Computed values

According to DFT (r2SCAN), monoclinic LaMg$_{3}$Ir in P2$_{1}$/m, no. 11 has an elastic constant (C46) of 7.7 GPa.